Simulation summary

r²SCAN run on cubic ZrOSe [P2₁3] finished: net spin moment = 0.00 Bohr magnetons per atom
GGA-PBEsol run on tetragonal BaPr₂Sc₂O₇ [I4/mmm] finished: net spin moment = 0.33 Bohr magnetons per atom